DFT results

NiPt₃(112) surface [I4/mmm, no. 139], terminated by NiPt₃ over NiPt₃ | DFT (r2SCAN) | surface energy per unit area: 1.64 J m-2
copper(II) gallate (CuGa₂O₄) [P2₁/m, no. 11], (012) face | r2SCAN+U+rVV10 | surface energy per unit area: 1.75 J m-2
MgZnO₂(100) surface [Pmma, no. 51], 6.4 Å thick | DFT (LDA) (remark: doubtful: it includes the strain energy of another functional's geometry) | surface energy per unit area: 1.08 J m-2
Li₃B₃Te₂O₁₂(110) surface [Ia-3d, no. 230] | DFT (r2SCAN) (remark: may be polar) | surface energy per unit area: 1.02 J m-2
InSn₂Sb(101) surface [I-42d, no. 122] | r2SCAN+rVV10 (remark: perhaps lowered by a distortion) | surface energy per unit area: 0.61 J m-2
half-Heusler ScAuSn(331) surface | DFT (r2SCAN) (remark: may be polar) | surface energy per unit area: 1.45 J m-2
C₁₈H₁₂CuKN₂O₂(010) surface [P-1, no. 2], terminated by H over H (out of CH), half a layer of H, C, half a layer of C, C (out of C₂H), half a layer of C, half a layer of C, H, CH (out of C₂H), half a layer of C, H, N, half a layer of H, C (out of CH), H, 2 C, C and H | r2SCAN+rVV10 | surface energy per unit area: 0.17 J m-2
GdCo₂Ni₂B(132) surface [Cmm2, no. 35] | DFT (r2SCAN) | surface energy per unit area: 2.02 J m-2
La4Te3S3 [Pmc21], (110) surface | r2SCAN+rVV10 | surface energy per unit area: 0.77 J m-2
LuSc₅WN₈(110) surface [Immm, no. 71] | DFT (r2SCAN) | surface energy per unit area: 1.21 J m-2
Mg2SeS [Pna21], (120) surface | DFT (r2SCAN) | surface energy per unit area: 0.56 J m-2
Ti2Ru4SnGe [I41/amd], (102) surface | r2SCAN+rVV10 | surface energy per unit area: 2.61 J m-2